At the r²SCAN0 level, tetragonal Co2B (dicobalt boride) [#140] shows an energy of formation of 0.00 eV per atom.

At the r²SCAN+rVV10 with HSE06 band edges level, a substitutional chlorine impurity at the sulfur site in monoclinic GeS (germanium monosulfide) [#11] (at the defect's most favorable μ limit) (remark: The perfect crystal gains by a distortion that a defect or a carrier set off in another calculation, so it is probably unstable at 0 K, and these numbers are for the undistorted form) shows a formation energy with Fermi level in mid gap of 0.81 eV.

According to r²SCAN, monoclinic UBeRbS4 [#11] has an energy above hull of 75 meV/atom, a cohesive energy of 4.58 eV/atom, a density of 4.62 g/cm³ and a formation energy with spin-orbit coupling of -1.470 eV/atom.

At the PBEsol+DMFT level, Y3Ni2Cu [P4/mmm] shows a largest lasting moment of a d shell in the paramagnet of 0.064 μB, a largest instantaneous moment of a d shell of 1.009 μB and a mass enhancement of the quasiparticles of 1.123.

At the MACE-MPA-0 (machine-learned potential) level, Mg5Sc3 [I4/mmm] shows a lowest optical phonon at the zone centre (negative if imaginary) of 114.9 cm⁻¹.

At the r²SCAN level, rhombohedral Zn15Mg2Sc2 [#166] shows a resistivity times mean free path along worst axis of 19.5 ×10⁻¹⁶ Ω m².

At the AMSET without the carriers' screening of phonons (r²SCAN's bands fitted to HSE06's, with spin-orbit coupling) level, pyrochlore yttrium pyrogermanate shows a share of polar phonons in the pure crystal's scattering of electrons at 900 K of 97 %, a ratio of the best axis's peak power factor with electrons at 900 K by AMSET to the worst axis's at that doping of 1.0, a peak power factor with electrons at 900 K by AMSET along the best axis of 2.5 μW/(cm K²), a conductivity with 10¹⁹ electrons per cm³ at 900 K by AMSET of 19 S/cm and a mobility with 10¹⁹ electrons per cm³ at 900 K by AMSET of 12 cm²/(V s).

According to r²SCAN+rVV10, trigonal VNiTeS3 [#143] (remark: the magnetic order is undecided) has a largest atomic moment of 1.08 μB, a magnetisation of 0.12 T, a size of the spin polarisation at Fermi level of 61 % and a lead of parallel spins over the best other order of 0.0 meV per magnetic atom.

At the r²SCAN+U level, triclinic SrCo2P2O8 [#2] (at 600 kelvin) shows a lattice thermal conductivity (a) of 1.4 W/(m K), a lattice thermal conductivity (b) of 1.3 W/(m K) and a lattice thermal conductivity (c) of 1.3 W/(m K).

According to r²SCAN, δ-SnAu (remark: without LO-TO splitting) has a top optical phonon of 156 cm⁻¹.

At the r²SCAN+rVV10 level, monoclinic Ga2Cu2Te3S [#5] (at 600 kelvin) shows a lattice thermal conductivity within one 100 nm grain (a) of 2.1 W/(m K), a lattice thermal conductivity within one 100 nm grain (b) of 2.2 W/(m K) and a lattice thermal conductivity within one 100 nm grain (c) of 2.2 W/(m K).

According to r²SCAN + SOC, orthorhombic RuSe2 (ruthenium diselenide) [#58] has a valence spin splitting of 0.00 meV, a valence spin splitting coefficient α of 0.00 eV Å, a conduction spin splitting of 0.00 meV and a conduction spin splitting coefficient α of 0.00 eV Å.

According to r²SCAN+rVV10, tetragonal La5PS4 [#139] has an electrons per atom (filled shells, La 5d) of 2.0, an electrons per atom (filled shells, La 4f) of 0.2, a band centre from the Fermi level (filled shells, La 4f) of -2.43 eV, an electrons per atom (filled shells, P 3p) of 3.7, a band centre from the Fermi level (filled shells, P 3p) of -2.63 eV and an electrons per atom (filled shells, S 3p) of 4.5.

At the r²SCAN+rVV10 level, orthorhombic ScMnRbTe3 [#63] shows an energy of formation of -1.19 eV per atom.

According to r²SCANh, orthorhombic TaLiCs2O4 [#36] has a net moment of 0.00 μB per atom.

According to HSE, hexagonal AlTi5 [#189] has a calculated band gap of 0.00 eV.

According to r²SCAN, monoclinic GaInLa2O6 [#14] has an electron density of states mass of 0.52 m_e, an effective density of conduction states at 300 K of 9.3e+18 per cm³, a distance to the next conduction band of 1.31 eV, a hole mass of 3.4 m_e, a hole density of states mass of 8.5 m_e and an effective density of valence states at 300 K of 6.3e+20 per cm³.

At the r²SCAN level, cubic Al3FeBa [#221] shows a log moment slope with log volume of 3.81 and a hydrostatic bulk modulus of 55.5 GPa.

At the r²SCAN level, Ca4Al2N [I41/amd] shows a resistivity times mean free path along worst axis of 103 ×10⁻¹⁶ Ω m².

At the r²SCAN level, tetragonal La2MgN2 [#139] shows a lattice constant a of 3.759 Å, a lattice constant c of 13.75 Å, a density of 5.641 g/cm³, a mean distance to the nearest neighbour of 2.319 Å and a mean distance from N to its 6 nearest neighbours of 2.554 Å.

According to SCAN, SrOs2Be2 [I4/mmm] has a net moment of 0.00 μB per atom.

In the lab, B4C (R-3m) shows a band gap of 2.09 eV (boron carbide, exact stoichiometry not stated; later revised value). At the HSE level, B4C [Cm] shows a calculated band gap of 3.80 eV.

According to HSE, Cu2InMnSe4 [I-42m] has an energy of formation of -0.57 eV per atom.

At the r²SCAN level, InNaSi2O6 clinopyroxene shows a mean Bader charge (Na) of 0.89 e, a mean Bader charge (In) of 2.06 e, a mean Bader charge (Si) of 3.33 e and a mean Bader charge (O) of -1.60 e.

According to HSE, triclinic RaFe2P2O8 [#2] has a calculated band gap of 3.34 eV.

According to MACE-MPA-0 (machine-learned potential), tetragonal SnInNi [#139] (with the lattice vectors of NiAuSn) has a lowest optical phonon at the zone centre (negative if imaginary) of 73.88 cm⁻¹.

According to r²SCAN+rVV10, PtCoNi [P3m1] has a net moment of 0.98 μB per atom.

According to r²SCAN, tetragonal SnNi2Hf2 [#127] has a colour CIELAB (L*) of 78, a colour CIELAB (a*) of 0.00, a colour CIELAB (b*) of 3 and a colour CIELAB (C*) of 3.

At the PBEsol+DMFT level, tetragonal Fe5BGe2 [#140] shows a largest lasting moment of a d shell in the paramagnet of 1.258 μB, a largest instantaneous moment of a d shell of 2.057 μB and a mass enhancement of the quasiparticles of 2.463.

At the HSE level, the scandium-indium pair (Sc_{Hf}–In_{Hf}) in monoclinic hafnium oxide (remark: the host may rearrange around In_Hf–Sc_Hf(+1); the host may rearrange around In_Hf(+1)) shows a binding energy (positive if they attract) (In_Hf(+1) + Sc_Hf(0) → In_Hf–Sc_Hf(+1)) of 0.22 eV.

At the r²SCAN level, the (0001) surface of V10Si6C [P-31m] (ending in half a plane of V over V3Si3) shows a surface energy of 2.35 J/m².

At the r²SCAN level, the (100) surface of half-Heusler yttrium palladium bismuthide (terminated by half a plane of Pd over YBi, from the bulk band edges) shows a surface ionization energy of 3.57 eV.